Computed values

We ran r²SCAN on AgBe₂GaSe₄ (I4̄2m) and found that its total spin moment is 0.00 μB per formula unit. When Y2TaReB8 (Pmc21) is calculated with r²SCAN, the magnetic moment is 0.00 μB/formula unit. When Hg2OBr (C2/c) is calculated with r2SCAN+rVV10, the magnetic moment per formula unit is 0.00 μB. When L12 MnPt3 (Pm-3m) is calculated with AM05+SOC, the net magnetic moment per f.u. is 4.17 Bohr magnetons. We ran r²SCAN on Se₂SmTl (R3̄m) (remark: other calculations of this phase find no net moment) and found that its magnetic moment is 5.12 μB per formula unit. When CaTiZnGa (F-43m) is calculated with HSE (remark: another spin order may be lower), the total spin moment per formula unit is 1.65 μB. When Cu₃F₅O (P1̄) is calculated with r²SCAN, the magnetic moment is 0.00 μB/formula unit. When CuF₆Ni (R3̄) is calculated with HSE (remark: doubtful), the total magnetic moment is 1.00 μB per formula unit. When FeNiPt (Imm2) is calculated with r²SCAN, the magnetic moment per formula unit is 4.16 μB. When FLiO₃S (P1) is calculated with r²SCAN, the magnetic moment is 0.00 μB per formula unit. When MgNb2W2O12 (R3) is calculated with r²SCAN, the magnetic moment is 0.00 μB/formula unit. We ran PBEsol+SOC on AgFeO2 (I-42d) and found that its total spin moment is 0.00 μB/formula unit. We ran HSE on BiLa₂₄O₄₈Ti₇ (Cm) (remark: the magnetic order is undecided) and found that its magnetic moment per formula unit is 1.00 μB. When Cu₆O₈Y (Fm3̄m) is calculated with r²SCAN, the net moment per formula unit is 0.93 μB. When BBe₂CuS₄ (I4̄) is calculated with HSEsol, the total spin moment per formula unit is 0.00 μB. We ran HSEsol on ZnGaPS (Pca21) and found that its net magnetic moment per f.u. is 0.00 Bohr magnetons. We ran HSE on Cd4ZnO5 (R3m) and found that its net moment per formula unit is 0.00 μB. When Ni₅Rh₅Th₂ (Pmmm) is calculated with r²SCAN, the total spin moment is 0.00 μB per formula unit. We ran r²SCAN on Au₄Ti₃Zn₂ (C2/m) and found that its net magnetic moment is 0.00 μB per formula unit. We ran r2SCAN+rVV10 on NaBeF3 (P21/c) and found that its net moment per formula unit is 0.00 μB. When Fe₄MoZr (F4̄3m) is calculated with r²SCAN, the total spin moment per formula unit is 9.74 μB. When CuRbSe₄Sm₂ (Cmcm) is calculated with HSE (remark: 4f moments left out), the net magnetic moment per f.u. is 0.00 Bohr magnetons. When F₈GeIr (C2/c) is calculated with r²SCAN (remark: the magnetic order is undecided), the net magnetic moment is 1.0 μB per formula unit. We ran r2SCAN+rVV10 on Al₂Ga (P4/nmm) and found that its net magnetic moment is 0.00 μB per formula unit.